Calculations on triclinic aluminium vanadate (space group P$\bar{1}$) with r2SCAN yield a bulk modulus B$_{0}$ of 172 GPa.
With r2SCAN, we obtain for cubic Os$_{3}$RuTi$_{4}$ (space group Im$\bar{3}$m) a bulk modulus B$_{0}$ of 255 GPa.
With r2SCAN, we obtain for hexagonal Al$_{3}$Pd$_{2}$Y (space group P6/mmm) a bulk modulus B$_{0}$ of 124 GPa.
Calculations on YbCdPb (space group P-62m) with r2SCAN yield a bulk modulus B$_{0}$ of 48 GPa.
With PBEsol, we obtain for tetragonal Sr$_{4}$As$_{2}$O (space group I4/mmm) a bulk modulus B$_{0}$ of 51 GPa.
With r2SCAN+rVV10, we obtain for tetragonal CdCsP (space group I4$_{1}$/acd) a bulk modulus B$_{0}$ of 28 GPa.
With r2SCAN, we obtain for hexagonal InIrDy (space group P$\bar{6}$2m) a bulk modulus B$_{0}$ of 122 GPa.
Calculations on orthorhombic Al$_{2}$PdTi$_{3}$ (space group Cmmm) with r2SCAN yield a bulk modulus B$_{0}$ of 129 GPa.
With r2SCAN, we obtain for orthorhombic V$_{2}$TaB$_{4}$ (space group Immm) a bulk modulus B$_{0}$ of 299 GPa.
Calculations on Zr5Cd4SnB8 (space group R3m) with r2SCAN yield a bulk modulus B$_{0}$ of 131 GPa.
With r2SCAN, we obtain for tetragonal Zn$_{5}$YSr$_{4}$ (space group P4/mmm) a bulk modulus B$_{0}$ of 33 GPa.
Calculations on tetragonal AuAg$_{5}$F$_{8}$ (space group I$\bar{4}$) with r2SCAN yield a bulk modulus B$_{0}$ of 48 GPa.